Computed values

Calculations on CaGa₆Ni₄ (P6̄m2) with DFT (r2SCAN) yield a bare intraband plasma frequency ħω_p of 5.05 eV, an unscreened plasma energy (minimum over polarisation directions) of 3.64 eV, a lowest bulk plasmon energy of 14.39 eV, a Q_LSP (−ε′/ε″) at 633 nm of 0.54, a percentage of solar radiation absorbed by an opaque slab of 33 % and a daylight transmission at 10 nm thickness of 28 %.
Calculations on HfZrNiP (P21/m) with DFT (r2SCAN) yield a bare intraband plasma frequency ħω_p of 3.31 eV, an unscreened plasma energy (minimum over polarisation directions) of 2.12 eV, a lowest bulk plasmon energy of 18.71 eV, a percentage of solar radiation absorbed by an opaque slab of 48 %, a daylight transmission at 10 nm thickness of 33 % and a spectral width of the hyperbolic regime of 0.00 eV.
Calculations on MoP₂Ru (P6₃/mmc) with DFT (r2SCAN) yield a bare intraband plasma frequency ħω_p of 2.83 eV, an unscreened plasma energy (minimum over polarisation directions) of 2.70 eV, a lowest bulk plasmon energy of 22.39 eV, a percentage of solar radiation absorbed by an opaque slab of 47 %, a daylight transmission at 10 nm thickness of 22 % and a spectral width of the hyperbolic regime of 0.00 eV.
Calculations on SSn₃Ti₅ (P6₃/mcm) with DFT (r2SCAN) yield a bare intraband plasma frequency ħω_p of 2.34 eV, an unscreened plasma energy (minimum over polarisation directions) of 1.99 eV, a lowest bulk plasmon energy of 17.37 eV, a percentage of solar radiation absorbed by an opaque slab of 48 %, a daylight transmission at 10 nm thickness of 28 % and a spectral width of the hyperbolic regime of 0.00 eV.
Calculations on Cu₄LaNi (P6̄m2) with DFT (r2SCAN) yield a bare intraband plasma frequency ħω_p of 4.04 eV, an unscreened plasma energy (minimum over polarisation directions) of 3.29 eV, a lowest bulk plasmon energy of 8.76 eV, a Q_LSP (−ε′/ε″) at 633 nm of 0.47, a percentage of solar radiation absorbed by an opaque slab of 34 % and a daylight transmission at 10 nm thickness of 31 %.
Calculations on Cr₄MoTi (F4̄3m) with DFT (r2SCAN) yield a bare intraband plasma frequency ħω_p of 3.98 eV, a lowest bulk plasmon energy of 10.63 eV, a percentage of solar radiation absorbed by an opaque slab of 37 %, a daylight transmission at 10 nm thickness of 8 % and an average interband contribution to Im(ε) in the 800–2500 nm range of 37.
With DFT (r2SCAN), we obtain for Hf₂LaN₃ (P3̄m1) a bare intraband plasma frequency ħω_p of 4.70 eV, an unscreened plasma energy (minimum over polarisation directions) of 4.35 eV, a lowest bulk plasmon energy of 2.62 eV, a width of the transparent region above the plasmon frequency of 0.00 eV, a Q_LSP (−ε′/ε″) at 633 nm of 1.8 and a percentage of solar radiation absorbed by an opaque slab of 37 %.
With DFT (r2SCAN), we obtain for CaMgPt (Pnma) a bare intraband plasma frequency ħω_p of 4.33 eV, an unscreened plasma energy (minimum over polarisation directions) of 4.17 eV, a lowest bulk plasmon energy of 9.04 eV, a Q_LSP (−ε′/ε″) at 633 nm of 0.40, a percentage of solar radiation absorbed by an opaque slab of 38 % and a daylight transmission at 10 nm thickness of 30 %.
Calculations on Al₂ScTa (P4/mmm) with DFT (r2SCAN) yield a bare intraband plasma frequency ħω_p of 4.09 eV, an unscreened plasma energy (minimum over polarisation directions) of 2.73 eV, a lowest bulk plasmon energy of 16.98 eV, a percentage of solar radiation absorbed by an opaque slab of 43 %, a daylight transmission at 10 nm thickness of 23 % and a spectral width of the hyperbolic regime of 0.00 eV.
Calculations on ordered W₀.₄Mo₀.₆ (I4/mmm) with DFT (r2SCAN) yield a bare intraband plasma frequency ħω_p of 7.80 eV, an unscreened plasma energy (minimum over polarisation directions) of 7.66 eV, a lowest bulk plasmon energy of 10.62 eV, a percentage of solar radiation absorbed by an opaque slab of 36 %, a daylight transmission at 10 nm thickness of 16 % and a spectral width of the hyperbolic regime of 0.00 eV.
With DFT (r2SCAN), we obtain for InMgY (P6̄2m) a bare intraband plasma frequency ħω_p of 1.69 eV, an unscreened plasma energy (minimum over polarisation directions) of 1.31 eV, a lowest bulk plasmon energy of 12.10 eV, a Q_LSP (−ε′/ε″) at 633 nm of 0.17, a percentage of solar radiation absorbed by an opaque slab of 41 % and a daylight transmission at 10 nm thickness of 19 %.
Calculations on Nb₄VW₅ (P4/mmm) with DFT (r2SCAN) yield a bare intraband plasma frequency ħω_p of 7.61 eV, an unscreened plasma energy (minimum over polarisation directions) of 6.91 eV, a lowest bulk plasmon energy of 14.53 eV, a Q_LSP (−ε′/ε″) at 633 nm of 0.18, a percentage of solar radiation absorbed by an opaque slab of 33 % and a daylight transmission at 10 nm thickness of 20 %.